titanium sulfide TiS2 (C2/m, no. 12) by hybrid DFT (HSE06) => volume of the unit cell (Z = 8) 523.6 Å³, volume per atom 21.81 Å³
spinel CoNi2S4 (Fd-3m) by DFT (r2SCAN) => conventional cell volume 811.6 Å³, number of formula units Z 8
Hf-Pd-Cu compound HfPd5Cu2 (I4/mmm, no. 139) by PET-OMat-S (machine-learned potential) => cell volume V 238.2 Å³, number of formula units Z 2
ZrCuGeAs (P4/nmm, no. 129) by DFT (r2SCAN) => cell volume 133.1 Å³, number of formula units Z 2, volume per atom 16.64 Å³